{"compound": "Nb5Bi", "space_group": "Cmmm, orthorhombic", "method": "DFT (PBEsol)", "volume of the conventional unit cell [Å³]": 221.4, "number of atoms in the cell": 12}
{"compound": "LuCoAl4", "space_group": "Cmcm", "method": "DFT (PBEsol)", "volume of the conventional unit cell [Å³]": 391.9, "number of atoms in the cell": 24}
{"compound": "Mg3Pd4In2", "space_group": "P-3m1, trigonal", "method": "r2SCAN+SOC", "volume of the conventional unit cell [Å³]": 152.7, "number of formula units Z": 1, "volume per atom [Å³]": 16.97}
{"compound": "Y3ZnGa2", "space_group": "P-3m1", "method": "r2SCAN meta-GGA", "volume of the conventional unit cell (Z = 2) [Å³]": 271.3, "volume per atom [Å³]": 22.61}
{"compound": "KCaBi", "space_group": "P4/nmm, tetragonal", "method": "HSEsol", "volume of the conventional unit cell (6 atoms) [Å³]": 239.0}
{"compound": "WOI2", "space_group": "Pmmn", "method": "r2SCAN+rVV10", "volume of the conventional unit cell [Å³]": 681.8, "number of atoms in the cell": 24}
{"compound": "LiSe2NbO7", "space_group": "Cmcm, orthorhombic", "method": "r2SCAN+D3(BJ)", "volume of the conventional unit cell (Z = 4) [Å³]": 579.3}
{"compound": "LiBaIrF6", "space_group": "P2_1/c, monoclinic", "method": "r2SCAN meta-GGA", "volume of the conventional unit cell (Z = 4) [Å³]": 501.8, "volume per atom [Å³]": 13.94}
{"compound": "CuNb13O33", "space_group": "C2/m, monoclinic", "method": "DFT (PBEsol)", "volume of the conventional unit cell [Å³]": 1327, "number of formula units Z": 2}
{"compound": "CrMo3Fe16Rh4", "space_group": "P-43m, cubic", "method": "DFT (PBEsol)", "remark": "doubtful", "volume of the conventional unit cell (24 atoms) [Å³]": 279.6}
{"compound": "RbBrO3", "space_group": "R3m, rhombohedral", "method": "r2SCAN meta-GGA", "volume of the conventional unit cell (hexagonal axes) [Å³]": 269.7, "number of formula units Z": 3}
{"compound": "LiCa2BiO4", "space_group": "P4/mmm", "method": "DFT (PBE)", "volume of the conventional unit cell [Å³]": 120.2, "number of atoms in the cell": 8}
{"compound": "Y2MnPt4Al3", "space_group": "P-4m2, tetragonal", "method": "r2SCAN meta-GGA", "volume of the conventional unit cell [Å³]": 182.5, "number of formula units Z": 1}
{"compound": "Ni2Cu4SnSb7", "space_group": "Pm, monoclinic", "method": "DFT (PBEsol)", "volume of the conventional unit cell [Å³]": 277.4, "number of formula units Z": 1}
{"compound": "TiPtSi4", "space_group": "Amm2, orthorhombic", "method": "DFT (PBEsol)", "volume of the conventional unit cell (Z = 2) [Å³]": 168.2}
{"compound": "BaSr2Fe2N4", "space_group": "Immm, orthorhombic", "method": "r2SCAN meta-GGA", "volume of the conventional unit cell (18 atoms) [Å³]": 337.1, "volume per atom [Å³]": 18.73}
{"compound": "rhombohedral graphite (C)", "method": "r2SCAN+D3", "volume of the conventional unit cell (hexagonal axes, 6 atoms) [Å³]": 52.86}
{"compound": "Co2PdAu6", "space_group": "C2/m, monoclinic", "method": "r2SCAN meta-GGA", "volume of the conventional unit cell (18 atoms) [Å³]": 290.8}
{"compound": "TlCu3O4", "space_group": "Fm-3m, cubic", "method": "r2SCAN+U", "volume of the conventional unit cell (Z = 8) [Å³]": 805.1, "volume per atom [Å³]": 12.58}
{"compound": "Cs2PdHgBr6", "space_group": "I4/mmm, tetragonal", "method": "LAK", "volume of the conventional unit cell (20 atoms) [Å³]": 720.6, "volume per atom [Å³]": 36.03}
{"compound": "BaGaBi2", "space_group": "Cmcm, orthorhombic", "method": "r2SCAN meta-GGA", "volume of the conventional unit cell (16 atoms) [Å³]": 558.6, "volume per atom [Å³]": 34.91}
{"compound": "LiMgTlF4", "space_group": "I4mm, tetragonal", "method": "DFT (PBEsol)", "volume of the conventional unit cell [Å³]": 213.8, "number of formula units Z": 2}
{"compound": "K3AgBr4", "space_group": "Pm-3m", "method": "r2SCAN+rVV10", "volume of the conventional unit cell (8 atoms) [Å³]": 252.4}
{"compound": "Mn6RuRh", "space_group": "P4/mmm", "method": "r2SCAN meta-GGA", "volume of the conventional unit cell (8 atoms) [Å³]": 111.9, "volume per atom [Å³]": 13.99}
{"compound": "TaS2", "space_group": "R-3m, rhombohedral", "method": "rev-vdW-DF2", "volume of the conventional unit cell (hexagonal axes, 9 atoms) [Å³]": 177.4}
{"compound": "ThCr2Si2-type CeNi2As2", "method": "r2SCAN meta-GGA", "volume of the conventional unit cell [Å³]": 167.4, "number of atoms in the cell": 10, "volume per atom [Å³]": 16.74}
{"compound": "SnHgSe2", "space_group": "R-3m, rhombohedral", "method": "PET-MAD-S 1.6 (machine-learned potential)", "volume of the conventional unit cell (hexagonal axes) [Å³]": 304.4, "number of formula units Z": 3}
{"compound": "Gd2Pt5Si2", "space_group": "P4/mmm", "method": "r2SCAN meta-GGA", "volume of the conventional unit cell (Z = 1) [Å³]": 156.7}
{"compound": "Cs2NbF6", "space_group": "P-3m1, trigonal", "method": "PET-MAD-S 1.6 (machine-learned potential)", "volume of the conventional unit cell (Z = 1) [Å³]": 170.7, "volume per atom [Å³]": 18.97}
{"compound": "P2O3", "space_group": "Fd-3m, cubic", "method": "r2SCAN+rVV10", "volume of the conventional unit cell (Z = 16) [Å³]": 1297}
{"compound": "Bi15Po2O16Cl15", "space_group": "P4mm, tetragonal", "method": "r2SCAN+rVV10", "volume of the conventional unit cell [Å³]": 918.7, "number of formula units Z": 1}
{"compound": "K4Mg2OSe3", "space_group": "Cm, monoclinic", "method": "r2SCAN meta-GGA", "volume of the conventional unit cell (20 atoms) [Å³]": 546.4, "volume per atom [Å³]": 27.32}